## YRu$_{3}$Ga$_{2}$ in P6/mmm
r2SCAN results
energy above hull (E$_{hull}$): 68 meV per atom
E$_{coh}$: 5.15 eV/atom
DOS at E$_{F}$: 0.67 per eV per atom
unrenormalised electronic heat capacity coefficient: 9.42 mJ/(mol K²)
crystal density: 8.67 g/cm^3

## YRu in Pm$\bar{3}$m
PBEsol+DMFT results
electronic specific heat coefficient: 3.490 mJ/(mol K²)

## HfCo$_{2}$B$_{2}$ in I4/mmm
PBEsol+DMFT results
electronic specific heat coefficient: 4.630 mJ/(mol K²)

## Zr$_{2}$VN$_{2}$ in C2/m
PBEsol+DMFT results
electronic specific heat coefficient: 5.905 mJ/(mol K²)

## MnIrCuGa in F$\bar{4}$3m
r2SCAN results
energy above hull (E$_{hull}$): 17 meV per atom
E$_{coh}$: 4.61 eV/atom
DOS at E$_{F}$: 0.31 per eV per atom
unrenormalised electronic heat capacity coefficient: 2.92 mJ/(mol K²)
crystal density: 11.67 g/cm^3
formation enthalpy with spin-orbit coupling: -0.326 eV/atom

## RhCu2Al3 in P-3m1
PBEsol+DMFT results
electronic specific heat coefficient: 2.994 mJ/(mol K²)

## CuSb in P6$_{3}$/mmc
r2SCAN results
energy above hull (E$_{hull}$): 40 meV per atom
E$_{coh}$: 3.18 eV/atom
DOS at E$_{F}$: 0.44 per eV per atom
unrenormalised electronic heat capacity coefficient: 2.10 mJ/(mol K²)
crystal density: 7.99 g/cm^3
formation enthalpy with spin-orbit coupling: 0.042 eV/atom

## SrSbF$_{5}$ in Pbcm
r2SCAN results
phonon entropy at 50 K: 23.1 J/(mol K)
phonon entropy at 100 K: 67.2 J/(mol K)
phonon entropy at 200 K: 145.6 J/(mol K)
phonon entropy at 298 K: 203.7 J/(mol K)
phonon entropy at 600 K: 317.1 J/(mol K)
phonon entropy at 1000 K: 404.6 J/(mol K)

## Fe$_{4}$Ir$_{3}$Ni in I4/mmm
PBEsol+DMFT results
remark: not the ground state
electronic specific heat coefficient: 79.384 mJ/(mol K²)

## YSc$_{3}$Pt$_{4}$Sb$_{4}$ in P$\bar{4}$3m
PBEsol results
α$_{V}$/3 (300 K): 8.878 ×10⁻⁶ K⁻¹
Grüneisen parameter at room temperature: 1.769
Cp (300 K): 288.5 J/(mol K)
entropy at 298.15 K: 425.8 J/(mol K)
n$_{e}$ − n$_{o}$: 0.000

## LaNi$_{3}$AuGa in P2/m
r2SCAN results
energy above hull (E$_{hull}$): 34 meV per atom
E$_{coh}$: 4.50 eV/atom
DOS at E$_{F}$: 0.60 per eV per atom
unrenormalised electronic heat capacity coefficient: 8.52 mJ/(mol K²)
crystal density: 10.05 g/cm^3
formation enthalpy with spin-orbit coupling: -0.486 eV/atom

## MgTiRh$_{2}$ in P4/mmm
r2SCAN results
energy above hull (E$_{hull}$): 0.0 meV per atom
E$_{coh}$: 5.16 eV/atom
DOS at E$_{F}$: 0.21 per eV per atom
unrenormalised electronic heat capacity coefficient: 2.00 mJ/(mol K²)
crystal density: 7.84 g/cm^3

## Cu$_{2}$BeSiTe$_{4}$ in I$\bar{4}$2m
r2SCAN+rVV10 results
C$_{V}$ at 50 K: 67.2 J/(mol K)
C$_{V}$ at 100 K: 122.4 J/(mol K)
C$_{V}$ at 200 K: 168.0 J/(mol K)
C$_{V}$ at 298 K: 183.2 J/(mol K)
C$_{V}$ at 600 K: 195.2 J/(mol K)
C$_{V}$ at 1000 K: 197.6 J/(mol K)

## Ca$_{4}$RhZn$_{3}$ in Pmm2
r2SCAN results
energy above hull (E$_{hull}$): 21 meV per atom
E$_{coh}$: 2.60 eV/atom
DOS at E$_{F}$: 0.57 per eV per atom
unrenormalised electronic heat capacity coefficient: 10.64 mJ/(mol K²)
crystal density: 3.80 g/cm^3

## Mg$_{3}$Sn$_{5}$ in Cmmm
r2SCAN results
energy above hull (E$_{hull}$): 151 meV per atom
E$_{coh}$: 2.67 eV/atom
DOS at E$_{F}$: 0.42 per eV per atom
unrenormalised electronic heat capacity coefficient: 7.84 mJ/(mol K²)
crystal density: 5.62 g/cm^3
formation enthalpy with spin-orbit coupling: 0.006 eV/atom

## NiTe$_{5}$ in P2/m
PBEsol+DMFT results
electronic specific heat coefficient: 7.044 mJ/(mol K²)

## Cd$_{3}$TeSe$_{2}$ in Fdd2
r2SCAN+rVV10 results
C$_{V}$ at 50 K: 70.8 J/(mol K)
C$_{V}$ at 100 K: 115.8 J/(mol K)
C$_{V}$ at 200 K: 139.2 J/(mol K)
C$_{V}$ at 298 K: 144.6 J/(mol K)
C$_{V}$ at 600 K: 148.2 J/(mol K)
C$_{V}$ at 1000 K: 149.4 J/(mol K)

## FePbSi in Ima2
PBEsol+DMFT results
remark: not the ground state
electronic specific heat coefficient: 32.55 mJ/(mol K²)

## ScTi$_{2}$N in Cmmm
r2SCAN+DMFT at 600 K with a fixed double counting results
magnetic-ion character at the poorer band edge in DMFT, set to 0 if gapless or if a wide band determines the gap: 0.00 %
electronic heat capacity coefficient by DMFT: 9.2 mJ/(mol K²)

## La2IrIn in Cmcm
r2SCAN results
energy above hull (E$_{hull}$): 3 meV per atom
E$_{coh}$: 5.10 eV/atom
DOS at E$_{F}$: 0.60 per eV per atom
unrenormalised electronic heat capacity coefficient: 5.60 mJ/(mol K²)
crystal density: 8.35 g/cm^3
formation enthalpy with spin-orbit coupling: -0.733 eV/atom

## TbH2Br in R-3m
r2SCAN+rVV10 results
C$_{V}$ at 50 K: 20.4 J/(mol K)
C$_{V}$ at 100 K: 38.4 J/(mol K)
C$_{V}$ at 200 K: 50.0 J/(mol K)
C$_{V}$ at 298 K: 59.2 J/(mol K)
C$_{V}$ at 600 K: 80.8 J/(mol K)
C$_{V}$ at 1000 K: 91.2 J/(mol K)

## Na2UHfSe4 in P2/m
r2SCAN results
energy above hull (E$_{hull}$): 51 meV per atom
E$_{coh}$: 4.51 eV/atom
DOS at E$_{F}$: 0.35 per eV per atom
unrenormalised electronic heat capacity coefficient: 6.48 mJ/(mol K²)
crystal density: 6.64 g/cm^3
formation enthalpy with spin-orbit coupling: -1.486 eV/atom

## V3Te2Se4 in Cm, +1% uniaxial strain along [010]
PBEsol+DMFT results
electronic specific heat coefficient: 25.776 mJ/(mol K²)

## FePS in P2$_{1}$/c
r2SCAN results
phonon entropy at 50 K: 0.6 J/(mol K)
phonon entropy at 100 K: 6.3 J/(mol K)
phonon entropy at 200 K: 28.5 J/(mol K)
phonon entropy at 298 K: 49.8 J/(mol K)
phonon entropy at 600 K: 96.3 J/(mol K)
phonon entropy at 1000 K: 133.2 J/(mol K)